{"compound": "Fe₅CoRh₂", "space_group": "I4/mmm, no. 139", "method": "r2SCAN", "ΔE_hull [meV per atom]": 2, "cohesive energy per atom [eV/atom]": 5.07, "DOS at EF [per eV per atom]": 0.21, "bare Sommerfeld coefficient [mJ/(mol K²)]": 3.84, "ρ [g cm⁻³]": 9.05}
{"compound": "LiPbNp₂O₈", "space_group": "C2/m, no. 12", "method": "r2SCAN", "ΔE_hull [meV per atom]": 116, "cohesive energy per atom [eV/atom]": 5.43, "DOS at EF [per eV per atom]": 0.59, "bare Sommerfeld coefficient [mJ/(mol K²)]": 16.6, "ρ [g cm⁻³]": 7.58, "formation energy per atom including spin-orbit coupling [eV/atom]": -2.462}
{"compound": "La₂CeAlBr₃", "space_group": "P4/mmm, no. 123", "method": "r²SCAN+rVV10", "ΔE_hull [meV per atom]": 21, "cohesive energy per atom [eV/atom]": 4.46, "DOS at EF [per eV per atom]": 0.33, "bare Sommerfeld coefficient [mJ/(mol K²)]": 5.46, "ρ [g cm⁻³]": 4.94}
{"compound": "Mg3Pd4Zn4", "space_group": "I4/mmm", "method": "r2SCAN", "ΔE_hull [meV per atom]": 50, "cohesive energy per atom [eV/atom]": 3.00, "DOS at EF [per eV per atom]": 0.32, "bare Sommerfeld coefficient [mJ/(mol K²)]": 8.2, "ρ [g cm⁻³]": 7.58}
{"compound": "Cs(NH₃)₂Se", "space_group": "Cmcm, no. 63", "method": "r²SCAN+rVV10", "ΔE_hull [meV per atom]": 20, "cohesive energy per atom [eV/atom]": 3.22, "DOS at EF [per eV per atom]": 0.02, "bare Sommerfeld coefficient [mJ/(mol K²)]": 0.5, "ρ [g cm⁻³]": 3.29}
{"compound": "Zr₂FeGe₂", "space_group": "C2/m, no. 12", "method": "r2SCAN", "ΔE_hull [meV per atom]": 37, "cohesive energy per atom [eV/atom]": 5.44, "DOS at EF [per eV per atom]": 0.41, "bare Sommerfeld coefficient [mJ/(mol K²)]": 4.85, "ρ [g cm⁻³]": 7.37}
{"compound": "TiNi₄Zn₃", "space_group": "Pmma, no. 51", "method": "r2SCAN", "ΔE_hull [meV per atom]": 16, "cohesive energy per atom [eV/atom]": 3.78, "DOS at EF [per eV per atom]": 0.38, "bare Sommerfeld coefficient [mJ/(mol K²)]": 7.12, "ρ [g cm⁻³]": 8.32}
{"compound": "Ti₂MnIr₂AuAl₂", "space_group": "P4̄m2, no. 115", "method": "r2SCAN", "ΔE_hull [meV per atom]": 80, "cohesive energy per atom [eV/atom]": 5.41, "DOS at EF [per eV per atom]": 0.30, "bare Sommerfeld coefficient [mJ/(mol K²)]": 5.60, "ρ [g cm⁻³]": 11.44, "formation energy per atom including spin-orbit coupling [eV/atom]": -0.732}
{"compound": "NiTi₄S₈", "space_group": "C2/m, no. 12", "method": "r2SCAN", "ΔE_hull [meV per atom]": 0.0, "cohesive energy per atom [eV/atom]": 5.04, "DOS at EF [per eV per atom]": 0.33, "bare Sommerfeld coefficient [mJ/(mol K²)]": 10.0, "ρ [g cm⁻³]": 3.67}
{"compound": "Sc₆C₂AsS₃", "space_group": "C2/m, no. 12", "method": "r2SCAN", "ΔE_hull [meV per atom]": 40, "cohesive energy per atom [eV/atom]": 5.89, "DOS at EF [per eV per atom]": 0.19, "bare Sommerfeld coefficient [mJ/(mol K²)]": 5.3, "ρ [g cm⁻³]": 3.87}
{"compound": "SrYPt₂Zn₂", "space_group": "P3̄m1, no. 164", "method": "r2SCAN", "ΔE_hull [meV per atom]": 21, "cohesive energy per atom [eV/atom]": 4.26, "DOS at EF [per eV per atom]": 0.69, "bare Sommerfeld coefficient [mJ/(mol K²)]": 9.72, "ρ [g cm⁻³]": 8.85, "formation energy per atom including spin-orbit coupling [eV/atom]": -0.867}
{"compound": "Ce₂ONTe", "space_group": "I4̄m2, no. 119", "method": "r2SCAN", "ΔE_hull [meV per atom]": 10, "cohesive energy per atom [eV/atom]": 6.06, "DOS at EF [per eV per atom]": 1.34, "bare Sommerfeld coefficient [mJ/(mol K²)]": 15.80, "ρ [g cm⁻³]": 6.97, "formation energy per atom including spin-orbit coupling [eV/atom]": -2.495}
{"compound": "Hf₅CoAs₃", "space_group": "Pnma, no. 62", "method": "r2SCAN", "ΔE_hull [meV per atom]": 0.0, "cohesive energy per atom [eV/atom]": 5.95, "DOS at EF [per eV per atom]": 0.37, "bare Sommerfeld coefficient [mJ/(mol K²)]": 7.83, "ρ [g cm⁻³]": 11.82, "formation energy per atom including spin-orbit coupling [eV/atom]": -0.937}
{"compound": "Mg₄Ga₂Sn₃", "space_group": "P1̄, no. 2", "method": "r2SCAN", "ΔE_hull [meV per atom]": 116, "cohesive energy per atom [eV/atom]": 2.54, "DOS at EF [per eV per atom]": 0.34, "bare Sommerfeld coefficient [mJ/(mol K²)]": 7.11, "ρ [g cm⁻³]": 4.83, "formation energy per atom including spin-orbit coupling [eV/atom]": -0.066}
{"compound": "SrMgAu₂Ga₂", "space_group": "P3̄m1, no. 164", "method": "r2SCAN", "ΔE_hull [meV per atom]": 0.0, "cohesive energy per atom [eV/atom]": 3.32, "DOS at EF [per eV per atom]": 0.30, "bare Sommerfeld coefficient [mJ/(mol K²)]": 4.26, "ρ [g cm⁻³]": 8.34, "formation energy per atom including spin-orbit coupling [eV/atom]": -0.660}
{"compound": "Tl₅U₂Br₁₂", "space_group": "C2/m, no. 12", "method": "r²SCAN+U", "ΔE_hull [meV per atom]": 98, "DOS at EF [per eV per atom]": 0.37, "bare Sommerfeld coefficient [mJ/(mol K²)]": 16.7, "ρ [g cm⁻³]": 5.28, "DOS(EF) (with SOC) [per eV per atom]": 0.43}